tetragonal KSn2I5 (potassium tin iodide) in I4/mcm, No. 140 was studied in r2SCAN+rVV10, where its nearest-neighbour bond length d(Sn–I) equals 2.99 Å and its nearest-neighbour bond length d(K–I) equals 3.74 Å.
Within r2SCAN+rVV10, CaHI in P4/nmm is found to have a nearest-neighbour bond length d(Ca–H) of 2.34 Å and a nearest-neighbour bond length d(Ca–I) of 3.24 Å.
Within r2SCAN, tetragonal thallium metaphosphate in P-42_1c, No. 114 is found to have a nearest-neighbour bond length d(P–O) of 1.49 Å and a nearest-neighbour bond length d(Tl–O) of 2.67 Å.
Within r2SCAN+rVV10, rhombohedral Ba5La3S8 (barium lanthanum sulfide) in R-3m, No. 166 is found to have a nearest-neighbour bond length d(La–S) of 2.97 Å and a nearest-neighbour bond length d(Ba–S) of 3.08 Å.
Within r2SCAN+rVV10, tetragonal Fr2PdH4 (francium palladium hydride) in P4_2/mnm, No. 136 is found to have a nearest-neighbour bond length d(Pd–H) of 1.65 Å and a nearest-neighbour bond length d(Fr–H) of 3.18 Å.
tetragonal Ba2La4Sb3O2 in I4/mmm, No. 139 was studied in r2SCAN+rVV10, where its nearest-neighbour bond length d(La–O) equals 2.51 Å, its nearest-neighbour bond length d(Ba–O) equals 2.75 Å and its nearest-neighbour bond length d(La–Sb) equals 3.28 Å.
rhombohedral AlSiPo in R-3m, No. 166 was studied in r2SCAN+rVV10, where its nearest-neighbour bond length d(Al–Si) equals 2.43 Å and its nearest-neighbour bond length d(Al–Po) equals 2.73 Å.
CuMnPdO4 in Imma was studied in r2SCAN+U, where its nearest-neighbour bond length d(Mn–O) equals 1.96 Å, its nearest-neighbour bond length d(Cu–O) equals 1.99 Å and its nearest-neighbour bond length d(Pd–O) equals 2.02 Å.
Within r2SCAN, monoclinic Sc4ZrRh intermetallic in C2/m, No. 12 is found to have a nearest-neighbour bond length d(Sc–Rh) of 2.66 Å and a nearest-neighbour bond length d(Sc–Zr) of 3.11 Å.
monoclinic RaSeF in C2/m, No. 12 was studied in r2SCAN+rVV10, where its shortest Se–Se bond length equals 2.38 Å and its nearest-neighbour bond length d(Ra–F) equals 2.74 Å.
BaPtZn2P in I4mm was studied in r2SCAN, where its nearest-neighbour bond length d(Pt–P) equals 2.46 Å, its nearest-neighbour bond length d(Pt–Zn) equals 2.58 Å and its nearest-neighbour bond length d(Ba–P) equals 3.25 Å.
Within r2SCAN, Y3Ag5Zn6 in Immm is found to have a nearest-neighbour bond length d(Ag–Zn) of 2.59 Å and a nearest-neighbour bond length d(Y–Zn) of 3.10 Å.
tetragonal Ti2PtCu2AuZn2 in P-4m2, No. 115 was studied in r2SCAN, where its nearest-neighbour bond length d(Ti–Cu) equals 2.62 Å, its nearest-neighbour bond length d(Ti–Pt) equals 2.62 Å, its nearest-neighbour bond length d(Cu–Zn) equals 2.65 Å, its nearest-neighbour bond length d(Pt–Zn) equals 2.65 Å and its nearest-neighbour bond length d(Au–Zn) equals 2.66 Å.
Within r2SCAN+U, triclinic V9O17 (vanadium oxide) in P-1, No. 2 is found to have a nearest-neighbour bond length d(V–O) of 1.70 Å.
orthorhombic WMo2Si6 (tungsten molybdenum silicide) in C222, No. 21 was studied in r2SCAN, where its shortest Si–Si bond length equals 2.55 Å, its nearest-neighbour bond length d(Mo–Si) equals 2.57 Å and its nearest-neighbour bond length d(W–Si) equals 2.57 Å.
Within r2SCAN+rVV10, Hg3Te2Cl2 in I213 is found to have a nearest-neighbour bond length d(Hg–Te) of 2.70 Å and a nearest-neighbour bond length d(Hg–Cl) of 2.99 Å.
NaAg3S2 in Fd-3m was studied in r2SCAN, where its nearest-neighbour bond length d(Ag–S) equals 2.47 Å and its nearest-neighbour bond length d(Na–S) equals 2.94 Å.
Within r2SCAN, monoclinic MnAu8In2 intermetallic in C2/m, No. 12 is found to have a nearest-neighbour bond length d(Mn–Au) of 2.78 Å, a nearest-neighbour bond length d(Au–In) of 2.86 Å and a shortest Au–Au bond length of 2.87 Å.
rhombohedral Rb4Ac3PuO8 (rubidium actinium plutonium oxide) in R-3m, No. 166 was studied in r2SCAN, where its nearest-neighbour bond length d(Pu–O) equals 2.44 Å, its nearest-neighbour bond length d(Ac–O) equals 2.52 Å and its nearest-neighbour bond length d(Rb–O) equals 3.00 Å.
tetragonal erbium disilicide in I4_1/amd, No. 141 was studied in r2SCAN, where its shortest Si–Si bond length equals 2.34 Å and its nearest-neighbour bond length d(Er–Si) equals 3.00 Å.
Li2CaMnCl8 in P-1 was studied in r2SCAN+U+rVV10, where its nearest-neighbour bond length d(Mn–Cl) equals 2.27 Å, its nearest-neighbour bond length d(Li–Cl) equals 2.32 Å and its nearest-neighbour bond length d(Ca–Cl) equals 2.67 Å.
Within r2SCAN, monoclinic NiZr2Se4 (nickel zirconium selenide) in C2/m, No. 12 is found to have a nearest-neighbour bond length d(Ni–Se) of 2.53 Å and a nearest-neighbour bond length d(Zr–Se) of 2.68 Å.
Within r2SCAN, tetragonal BaIrAgGe (barium iridium silver germanide) in P4/nmm, No. 129 is found to have a nearest-neighbour bond length d(Ir–Ge) of 2.45 Å, a shortest Ag–Ag bond length of 2.92 Å and a nearest-neighbour bond length d(Ba–Ge) of 3.37 Å.
Within r2SCAN, Ag2AlBS4 in I-4 is found to have a nearest-neighbour bond length d(B–S) of 1.94 Å, a nearest-neighbour bond length d(Al–S) of 2.26 Å and a nearest-neighbour bond length d(Ag–S) of 2.52 Å.